formula & symmetry & case & method & remark & result & measured \\
\hline
CsAt & Pm-3m & - & HSE & - & calculated smallest valence-to-conduction band separation at the same k-point 3.99 eV; calculated E$_{g}$ (with SOC) 3.07 eV; calculated smallest direct gap including spin–orbit coupling (SOC) 3.07 eV & - \\
(100) TiTaCu surface & P4/nmm & 9.5 Å thick film & GGA-PBEsol & - & γ$_{surf}$ 2.44 J/m^2 & - \\
COS & R3m & - & MACE-MPA-0+D3(BJ) (machine-learned potential) & - & lowest zone-centre optic mode frequency (negative when imaginary) 103.3 cm-1 & - \\
CuGa3P2Se2 & P-4m2 & - & r²SCAN & - & electronic dielectric permittivity ε$_{el}$ (r2SCAN meta-GGA) 9.43 & - \\
NbMo3Se6Te2 & P3m1 & neutral Te vacancy (site 2 of 2), 36-atom cell & r2SCAN+rVV10 & - & average outward displacement of the defect's nearest neighbors -0.003 Å; maximum change in position of a host atom 0.069 Å & - \\
InSiS$_{3}$ & - & atomically thin sheet & G0W0+BSE & - & E$_{b}$ (lowest direct exciton) 1.015 eV; excitation energy of the lowest-lying bright excitonic state 3.213 eV & - \\
CdS$_{2}$O$_{3}$·2H$_{2}$O & P2$_{1}$/c & - & r2SCAN+rVV10 & - & elastic stiffness C11 62.6 GPa; elastic stiffness C12 14.5 GPa; elastic stiffness C13 21.9 GPa; elastic stiffness C22 78.8 GPa; elastic stiffness C23 23.8 GPa; elastic stiffness C33 51.6 GPa & - \\
Ge$_{3}$(PO$_{4}$)F$_{3}$ & P1 & - & r2SCAN with spin–orbit coupling & - & VB spin splitting 0.00 meV; spin-splitting energy ΔE (CB) 3 meV; k-linear conduction-band spin-splitting coefficient 0.06 eV Å & - \\
KCdGeAs2 & P-1 & - & r2SCAN+rVV10 & - & K$_{0}$ 29 GPa & - \\
LiTl$_{3}$V$_{2}$Cl$_{9}$ & C2/m & - & HSE & - & calculated smallest valence-to-conduction band separation at the same k-point 0.69 eV; calculated E$_{g}$ (with SOC) 0.65 eV & - \\
ZnIn$_{2}$SnO$_{6}$ & R3 & - & r²SCAN & - & magnetic moment per atom 0.00 μB/atom & - \\
Ca$_{12}$Au$_{5}$N$_{2}$ & C2/m & - & r²SCAN & - & total DOS at the Fermi energy calculated with SOC 0.35 per eV per atom & - \\
YbOBr & P4/nmm & calculated at 300 K & r2SCAN+rVV10 & - & a-axis κ$_{ph}$ within one 100 nm crystallite 6.9 W/m·K; lattice thermal conductivity κ$_{L}$ of an individual 100 nm crystallite along the b axis 6.9 W/m·K; single-grain lattice thermal conductivity κ$_{l}$ (c axis, 100 nm grain) 0.43 W/m·K & - \\
LiTaO$_{3}$ & P-1 & - & r2SCAN shifted to the HSE06 gap & - & long-wavelength index of refraction 1.91; electronic part of the relative permittivity (ε$_{el}$) 3.63; index of refraction at 589 nm 1.94; double refraction at long wavelengths 0.122; refractive-index anisotropy at 589 nm 0.132; Abbe's number 39 & LiTaO3 (R3c): refractive index = 2.1834 (single crystal, at 600 nm), electronic permittivity = 4.527 (single crystal, along c, 300 K, polarized infrared reflectivity), size of the birefringence = 0.006 (single crystal, at 589 nm) \\
SrTiO$_{3}$ glass & - & carbon in an interstitial position, mean of the individual site values & HSE & this method failed its lab check; a learned potential made the glass & effective correlation energy U_eff at q = +1 -0.33 eV; effective correlation energy U_eff at q = 0 0.36 eV; effective correlation energy U_eff at q = -1 0.08 eV & - \\
HfVSi & Pnma & - & r²SCAN & - & interband imaginary permittivity ε″ at 0.5 eV 59; interband imaginary permittivity ε″ at 0.75 eV 36; interband imaginary permittivity ε″ at 1 eV 30; interband imaginary permittivity ε″ at 1.25 eV 28; interband imaginary permittivity ε″ at 1.5 eV 25; interband imaginary permittivity ε″ at 2 eV 21 & - \\